Computed values

CdCuMn₂ (F-43m)
functional: r2SCAN
cell volume V (Z = 4): 246.0 Å³
volume per atom: 15.37 Å³